First-principles data

DFT-PBEsol predicts that zincblende AlP has a unit-cell volume of 163.8 Å³ and a number of atoms in the cell of 8.
DFT-r2SCAN gives Cd2 Se3 Zn1 [Imm2] a unit-cell volume (Z = 2) of 319.7 Å³ and a volume per atom of 26.64 Å³.
DFT-PBE gives CuAl3O6 [R3] a unit-cell volume (hexagonal axes, 30 atoms) of 271.8 Å³ and a volume per atom of 9.060 Å³.
DFT-r2SCAN gives CsC9 [P6/mmm] a unit-cell volume (40 atoms) of 580.8 Å³ and a volume per atom of 14.52 Å³.